Computed values

When Cu₂AlO₂ (P-3m1) is calculated with r2SCAN, the volume of the conventional unit cell (5 atoms) is 51.75 Å³.
When Al₃GaN₄ (Pm-3m) is calculated with SCAN, the volume of the conventional unit cell is 68.76 Å³ and the number of atoms in the cell is 8.
We ran r2SCAN+rVV10 on Sn2Ge4Te7 (R-3m) and found that its volume of the conventional unit cell (hexagonal axes, Z = 3) is 1122 Å³.
We ran LDA on AlYO₃ (P3m1) and found that its volume of the conventional unit cell is 57.01 Å³ and its number of formula units Z is 1.
When TaNbN₂ (C2/m) is calculated with PBE, the volume of the conventional unit cell is 174.2 Å³ and the number of formula units Z is 4.
We ran r2SCAN on Ti6PdSn (Pm-3) and found that its volume of the conventional unit cell (8 atoms) is 135.1 Å³.
We ran r2SCAN on GaAl(BO₃)₂ (P2/c) and found that its volume of the conventional unit cell is 164.8 Å³ and its number of formula units Z is 2.
When BaRh2Ga2 (I4/mmm) is calculated with r2SCAN, the volume of the conventional unit cell is 207.4 Å³ and the number of atoms in the cell is 10.
We ran AM05 on Ta₃WSi₂ (C2) and found that its volume of the conventional unit cell (Z = 4) is 369.7 Å³.
When Cu₂CoSiS₄ (I-42m) is calculated with r2SCAN, the volume of the conventional unit cell is 281.3 Å³ and the number of atoms in the cell is 16.
We ran PET-OMat-S (machine-learned potential) on Ba₃Lu₄O₉ (R3) and found that its volume of the conventional unit cell (hexagonal axes, 48 atoms) is 785.0 Å³.
We ran HSE06 on nickel orthotitanate (Ni₂TiO₄) (Fd-3m) and found that its volume of the conventional unit cell (Z = 8) is 578.5 Å³.
When Mo₄As₅P (Cm) is calculated with r2SCAN, the volume of the conventional unit cell is 348.8 Å³ and the number of formula units Z is 2.
We ran PBEsol on CoPtPd₅ (R3m) and found that its volume of the conventional unit cell (hexagonal axes, Z = 3) is 296.9 Å³.
When WTi2Si3 (Amm2) is calculated with PBEsol, the volume of the conventional unit cell (Z = 2) is 169.2 Å³ and the volume per atom is 14.10 Å³.
We ran r2SCAN on Ge3Si2C3 (Fmm2) and found that its volume of the conventional unit cell (32 atoms) is 428.0 Å³.